DFT results

D022 HfAl3 [I4/mmm] by r2SCAN meta-GGA => plasma frequency 5.0 eV, root-mean-square Fermi velocity 0.75 ×10⁶ m/s, Fermi-level density of states g(E_F) summed over spin 0.29 per eV per atom, λ 0.21, transport electron-phonon coupling constant 0.22, energy below which phonons contribute 50% of the transport coupling constant λ_tr 25 meV
Y5SiS4 [I4/m] by r2SCAN meta-GGA => plasma frequency 5.0 eV, root-mean-square Fermi velocity 0.79 ×10⁶ m/s, Fermi-level density of states g(E_F) summed over spin 0.33 per eV per atom, λ 0.35, transport electron-phonon coupling constant 0.44, energy below which phonons contribute 50% of the transport coupling constant λ_tr 17 meV
Ca3Cu4Zn4 [I-43m] by r2SCAN meta-GGA => plasma frequency 3.5 eV, root-mean-square Fermi velocity 0.53 ×10⁶ m/s, Allen–Dynes logarithmically averaged phonon energy 12 meV, Allen–Dynes root-mean-square phonon frequency ω_2 15 meV, electron-phonon coupling constant λ times mean square phonon energy 56 meV², λ-weighted median phonon energy 13 meV
Ca2Ni12P7 [P-6] by r2SCAN meta-GGA => plasma frequency 2.5 eV, root-mean-square Fermi velocity 0.21 ×10⁶ m/s, Allen–Dynes logarithmically averaged phonon energy 17 meV, Allen–Dynes root-mean-square phonon frequency ω_2 24 meV, electron-phonon coupling constant λ times mean square phonon energy 280 meV², λ-weighted median phonon energy 17 meV